First-principles data

Compound & Symmetry & Functional & Result \\
\hline
triclinic C$_{16}$H$_{28}$MnN$_{10}$O$_{10}$ & P$\bar{1}$ & r2SCAN+rVV10 & conventional cell volume 584.4 Å³; number of atoms in the cell 65; volume per atom 8.990 Å³ \\
trigonal Hg1 Mg5 S3 Se3 & P3m1 & DFT (PBEsol) & conventional cell volume 297.2 Å³; number of atoms in the cell 12 \\
ZrPtS3Se & P3m1 & r2SCAN+D3(BJ) & conventional cell volume 128.6 Å³; number of atoms in the cell 6 \\
tetragonal Ga1 Hf1 Ir2 & I4/mmm & DFT (r2SCAN) & conventional cell volume (8 atoms) 124.6 Å³ \\
rhombohedral La1 Mo6 Te8 & R$\bar{3}$ & DFT (r2SCAN) & conventional cell volume (hexagonal axes, Z = 3) 1154 Å³ \\
B6AlPSb6 & Imm2 & DFT (PBEsol) & conventional cell volume 508.6 Å³; number of formula units Z 2 \\
tetragonal Ga1 H4 Li1 & I$\bar{4}$ & DFT (r2SCAN) & conventional cell volume 169.3 Å³; number of atoms in the cell 12 \\
tetragonal Ba1 O2 Sr1 & P4/mmm & DFT (LDA) & conventional cell volume 73.97 Å³; number of formula units Z 1 \\
cubic Cl1 Tl1 & Pm$\bar{3}$m & HSEsol & conventional cell volume 54.20 Å³; number of formula units Z 1 \\
AuCu2Al & P4/mmm & EAM (force field) & conventional cell volume (Z = 1) 58.15 Å³ \\
low quartz (SiO$_2$) & - & Vashishta (force field) & conventional cell volume 113.2 Å³; number of atoms in the cell 9 \\
monoclinic Cu1 P2 Ti5 & C2 & DFT (r2SCAN) & conventional cell volume (32 atoms) 469.8 Å³ \\
L12 Pd3Sn & Pm-3m & RPBE & conventional cell volume (4 atoms) 67.60 Å³ \\
orthorhombic ordered Ba$_{0.75}$Ca$_{0.25}$ & Pmm2 & DFT (LDA) & conventional cell volume (4 atoms) 196.9 Å³ \\
orthorhombic Ge2 Mo1 Sn1 & Pmc2$_1$ & DFT (PBEsol) & conventional cell volume (8 atoms) 160.3 Å³ \\
Cs23Ti12O35 & P1 & r2SCAN+U & conventional cell volume 1648 Å³; number of formula units Z 1 \\
tetragonal Ni1 Ru1 Si2 Sr1 & I$\bar{4}$m2 & DFT (r2SCAN) & conventional cell volume (Z = 2) 175.3 Å³; volume per atom 17.53 Å³ \\
monoclinic Nd2 O6 Pt1 Zn1 & P2$_1$/c & DFT (r2SCAN) & conventional cell volume (20 atoms) 246.4 Å³ \\
orthorhombic Mg1 N3 Sc1 Zr1 & Imm2 & DFT (r2SCAN) & conventional cell volume 137.0 Å³; number of atoms in the cell 12; volume per atom 11.42 Å³ \\
orthorhombic Co2 Ta3 V1 & Fmm2 & HSEsol & conventional cell volume 341.0 Å³; number of atoms in the cell 24 \\
monoclinic Cs1 F5 Mo6 O16 & C2 & HSE06+D3 & conventional cell volume (Z = 2) 857.4 Å³ \\
cubic Ba4 S3 Se1 & Pm$\bar{3}$m & DFT (r2SCAN) & conventional cell volume 272.6 Å³; number of formula units Z 1 \\
orthorhombic Al8 Cu3 Ir1 & C222 & DFT (PBE) & conventional cell volume 365.6 Å³; number of atoms in the cell 24; volume per atom 15.23 Å³ \\
tetragonal Mn2 N1 Zn2 & P4/mmm & MACE-MPA-0 (machine-learned potential) & conventional cell volume 63.47 Å³; number of atoms in the cell 5 \\
tetragonal Mo$_2$B & - & DFT (r2SCAN) & conventional cell volume 145.8 Å³; number of formula units Z 4 \\
orthorhombic Ag1 Ba1 F7 Zr1 & Pnma & DFT (r2SCAN) & conventional cell volume (40 atoms) 587.6 Å³ \\
rhombohedral Cu1 In1 O6 Sn2 & R3 & r2SCAN+rVV10 & conventional cell volume (hexagonal axes, 30 atoms) 366.7 Å³ \\
monoclinic Ge1 O6 Si2 & C2 & rigid-ion Morse (force field) & conventional cell volume (Z = 2) 247.2 Å³ \\
Al32BiSb15P16 & I-4 & HSEsol & conventional cell volume (Z = 2) 3089 Å³ \\
orthorhombic Al1 La1 O6 Y2 & Pmn2$_1$ & MACE-MPA-0 (machine-learned potential) & conventional cell volume 287.1 Å³; number of atoms in the cell 20 \\
tetragonal Ag1 In1 Te2 & I$\bar{4}$2d & DFT (r2SCAN) & conventional cell volume (16 atoms) 545.8 Å³ \\
orthorhombic Cr1 Ir1 S1 & Cmcm & r2SCAN+D3(BJ) & conventional cell volume (Z = 4) 194.2 Å³ \\